DFT results

With HSE06 hybrid DFT, we obtain for the Ag2CdSnS4 (103) surface (No. 121) (terminated by Ag over S, from the bulk band edges) a CBM depth below vacuum of 4.9 eV.